Simulation summary

When cubic TiNb<sub>3</sub>C<sub>4</sub> (Pm-3m, no. 221) is calculated with SCAN+rVV10, the unit cell volume (Z = 1) is 87.32 Å³.
We ran r²SCAN on LaRh4Ga6 (P-6m2) and found that its conventional cell volume (Z = 1) is 182.3 Å³ and its volume per atom is 16.57 Å³.
We ran PBE on trigonal InAl<sub>4</sub>BN<sub>6</sub> (P3m1, no. 156) and found that its cell volume V (Z = 1) is 128.8 Å³ and its volume per atom is 10.73 Å³.
We ran r²SCAN+rVV10 on orthorhombic MgCd<sub>2</sub>Te<sub>2</sub>S (Cmc2<sub>1</sub>, no. 36) and found that its volume of the unit cell (Z = 4) is 727.4 Å³ and its volume per atom is 30.31 Å³.
When CuPt-ordered Ga2AsP (R3m) is calculated with r²SCAN, the conventional cell volume (hexagonal axes) is 257.6 Å³ and the number of formula units Z is 3.
We ran HSEsol on orthorhombic Gd<sub>3</sub>Pb<sub>7</sub> (Cmmm, no. 65) and found that its unit cell volume (20 atoms) is 554.0 Å³.
We ran SOGGA11 on tetragonal Hf<sub>2</sub>Au<sub>2</sub>In (P4<sub>2</sub>/mnm, no. 136) and found that its volume of the conventional unit cell is 406.3 Å³, its number of formula units Z is 4 and its volume per atom is 20.32 Å³.
We ran PBEsol on tetragonal MgSc<sub>2</sub>HfO (P4/mmm, no. 123) and found that its unit cell volume (Z = 1) is 86.46 Å³.